Calculated properties

| compound | space group | case | functional | result |
|---|---|---|---|---|
| GaP (gallium phosphide) | - | Ga interstitial | r2SCAN with HSE06 band edges | E(+/2+) - E_VBM 0.55 eV; E_CBM - E(+/2+) 1.72 eV; E(0/+) - E_VBM 2.23 eV; E_CBM - E(0/+) 0.03 eV |
| Al₆Ni₂W₃Nb | R3m, No. 160 | - | DFT-PBEsol | bulk modulus B 197 GPa |
| CsNpF4 | Pnma | - | r2SCAN+U | number of electrons in occupied 2p states per F atom 5.6; F 2p-band center vs. VBM (occupied states) -5.38 eV |
| Na₂Pt(OH)₆ (sodium hexahydroxyplatinate) | P3̄, No. 147 | - | r2SCAN and r2SCAN+rVV10 | electronic dielectric constant 3.02; lattice contribution to the static dielectric constant 2.85; refr. index 1.74; optical anisotropy Δn 0.145; normal-incidence reflectance below the band gap 0.073; electronic polarizability αe 12.5 Å³ per formula unit |